DFT results

crystal, space group, functional, result
BaSrCdSb2, "Cmc21, orthorhombic", r2SCAN+rVV10, elastic modulus c44 15.4 GPa; elastic modulus c55 26.4 GPa; elastic modulus c66 35.2 GPa
Sc5Se5S2, "C2/m, monoclinic", r2SCAN, elastic modulus c44 24.0 GPa; elastic modulus c55 39.2 GPa; elastic modulus c66 59.5 GPa; elastic modulus c15 -6.4 GPa; elastic modulus c25 0.2 GPa; elastic modulus c35 -3.0 GPa